* Co7 Rh1 Sc8 [#221], (321)-oriented surface, no spin: DFT (LDA) E_surf 2.16 J/m2
* Ag1 Cl6 In1 K1 [#5], (100)-oriented surface, 10.4 Å film: DFT-PBEsol E_surf 0.13 J/m2
* Cs1 La2 Te3 [#194], (101̄0)-oriented surface: r2SCAN+rVV10 E_surf 0.56 J/m2
* Ba1 Hf1 O7 S1 Sn1 Sr3 [#12], (001)-oriented surface: DFT (r2SCAN) E_surf 0.55 J/m2
* As2 Ca1 Cd2 [#164], (101̄1)-oriented surface: r2SCAN+rVV10 E_surf 0.62 J/m2
* B8 Ru6 Ta7 [#175], (101̄0)-oriented surface: r2SCAN+rVV10 E_surf 3.66 J/m2
* delafossite CuInO₂, (011̄5)-oriented surface, half a layer of Cu termination above InO₂: DFT (r2SCAN) E_surf 1.12 J/m2
* marcasite FeTe₂ [#58], (210)-oriented surface, no spin: DFT (r2SCAN) E_surf 1.04 J/m2
* O6 P2 Sr1 [#14], (001)-oriented surface, Sr termination above O: DFT (r2SCAN) E_surf 0.92 J/m2
* ordered Rb₁.₅Na₀.₅Te [#31], (010)-oriented surface: DFT (r2SCAN) (remark: may be polar) E_surf 0.31 J/m2
* In2 Se1 [#164], (101̄1)-oriented surface, 8.9 Å film: DFT (LDA) (remark: doubtful: it includes the strain energy of another functional's geometry) E_surf 0.49 J/m2
* Fe4 Ni5 Pd1 [#47], (110)-oriented surface, 6.1 Å film: DFT-PBEsol E_surf 2.28 J/m2
* ilmenite-type MgSnO3 [R-3], (10-14) surface: DFT (r2SCAN) E_surf 1.31 J/m2
* hexagonal perovskite Ba₅Ta₄O₁₅, (101̄0)-oriented surface, half a layer of O termination above Ba₂TaO₂: DFT (r2SCAN) E_surf 1.06 J/m2
* Al1 F4 Li1 [#14], (010)-oriented surface: r2SCAN+rVV10 E_surf 0.86 J/m2
* MnAl2 [Cmcm], (131) surface, ending in MnAl2 over MnAl2: DFT (r2SCAN) E_surf 1.26 J/m2
* Ga2 In2 La3 [#12], (010)-oriented surface, 8.3 Å film: BEEF-vdW (remark: doubtful: it includes the strain energy of another functional's geometry) E_surf 0.91 J/m2
* tarapacaite (K₂CrO₄), (001)-oriented surface, K termination above 2 O: DFT (r2SCAN) E_surf 0.27 J/m2
* B20 CoSi [#198], (100)-oriented surface, CoSi termination above CoSi: DFT (r2SCAN) E_surf 2.11 J/m2
* K3BaHf2W2O12 [P-4m2], (001) surface: r2SCAN+rVV10 E_surf 1.32 J/m2
* Be4 P4 Si1 [#215], (211)-oriented surface: DFT (r2SCAN) E_surf 0.89 J/m2
* Ag1 Ca1 Sb1 [#62], (010)-oriented surface, 6.8 Å film: hybrid DFT (HSE06) (remark: doubtful: it includes the strain energy of another functional's geometry) E_surf 0.74 J/m2
* B1 C4 N4 Tl1 [#88], (123)-oriented surface: r2SCAN+rVV10 E_surf 0.21 J/m2
* Cs1 N4 Sc1 Zr2 [#194], (0001)-oriented surface: r2SCAN+rVV10 (remark: may be polar) E_surf 2.02 J/m2
* Au2AsP2 [C2/m], (010) surface: DFT (r2SCAN) E_surf 0.79 J/m2
* Ge1 Mg1 Na2 O4 [#7], (102̄)-oriented surface: DFT (r2SCAN) E_surf 0.98 J/m2
* ordered TlHg₀.₅Cd₀.₅O₂ [#123], (201)-oriented surface: DFT (r2SCAN) (remark: perhaps lowered by a distortion) E_surf 0.09 J/m2
* full-Heusler TiMn₂Ge, (110)-oriented surface, 4.1 Å film: DFT-PBEsol (remark: doubtful) E_surf 2.10 J/m2
* Cu2 Sc2 Sn1 [#127], (100)-oriented surface, 3.5 Å film: DFT-PBEsol E_surf 1.55 J/m2
* Ge1 K1 N1 O1 [#29], (010)-oriented surface: DFT (r2SCAN) E_surf 0.26 J/m2
* Ge1 In4 Sb2 Te1 [#121], (110)-oriented surface: DFT (r2SCAN) E_surf 0.45 J/m2
* Na3BO4 [P21/c], (102) surface: DFT (r2SCAN) E_surf 0.48 J/m2